Calculated properties

DFT-PBEsol predicts that Ag3NbS3Se (R3m, No. 160) has a Debye temperature from elastic constants of 195.1 K. PET-MAD-S 1.6 (machine-learned potential) gives In2GaAl3Sb6 (C222, No. 21) a Debye temperature from elastic constants of 231.9 K. PET-OMat-S+D3(BJ) (machine-learned potential) predicts that BaPb2Br3I3 (P-6, No. 174) has a Debye temperature from elastic constants of 151.9 K. DFT-PBEsol gives Zr2ZnN (Cmcm) a Debye temperature from elastic constants of 464.9 K. DFT-PBEsol gives KIrSe2 (P-3m1, No. 164) a Debye temperature from elastic constants of 257.6 K. DFT-PBEsol gives CaMgYWO6 (Cm, No. 8) a Debye temperature from elastic constants of 486.4 K. DFT-PBEsol predicts that Cs2InAs (Amm2) has a Debye temperature from elastic constants of 94.91 K. DFT-r2SCAN predicts that La3In4Ge2 (C2/m, No. 12) has a Debye temperature from elastic constants of 254.3 K. PET-OMat-S (machine-learned potential) predicts that WFe2ScN (P4/mmm, No. 123) has a Debye temperature from elastic constants of 387.1 K. DFT-r2SCAN predicts that Ta6O (C2/m, No. 12) has a Debye temperature from elastic constants of 328.1 K. DFT-PBEsol gives CdHg2In3Sb3O3 (Cm, No. 8) a Debye temperature from elastic constants of 135.3 K. PET-OMat-S (machine-learned potential) gives Hf3ZrS2 (P-3m1, No. 164) a Debye temperature from elastic constants of 318.5 K. PET-MAD-S 1.6 (machine-learned potential) gives Mg2AgZn2Hg (C2/m, No. 12) a Debye temperature from elastic constants of 247.2 K. DFT-PBEsol predicts that Pt2B (Pnnm, No. 58) has a Debye temperature from elastic constants of 271.8 K. DFT-r2SCAN predicts that Ti2BiAs (R-3m, No. 166) has a Debye temperature from elastic constants of 311.6 K. DFT-r2SCAN gives Al2CS (P-4m2, No. 115) a Debye temperature from elastic constants of 706.0 K. DFT-PBEsol gives Mn2VO4 (C2/m) (remark: not the ground state) a Debye temperature from elastic constants of 397.0 K. DFT-PBEsol predicts that GeSbF5 (C2/c, No. 15) has a Debye temperature from elastic constants of 218.8 K. DFT-r2SCAN predicts that TiNiCuAl (Imm2) has a Debye temperature from elastic constants of 475.1 K. DFT (LDA) gives VPd (P4/mmm, No. 123) a Debye temperature from elastic constants of 477.6 K. DFT-HSE06 predicts that LaCu2Au (P4/mmm, No. 123) has a Debye temperature from elastic constants of 125.7 K. PET-OMat-S+D3(BJ) (machine-learned potential) predicts that Cu4SnGeS6 (P1) (1 + 1 superlattice) has a Debye temperature from elastic constants of 301.6 K. DFT (LDA) gives ZnAt2 (I-42d, No. 122) (remark: doubtful: it relaxed to a cell whose proportions differ from the given one's by over 8%) a Debye temperature from elastic constants of 107.9 K. DFT-PBEsol gives NiPtGe4 (P21212, No. 18) (2/2 SL) a Debye temperature from elastic constants of 317.1 K.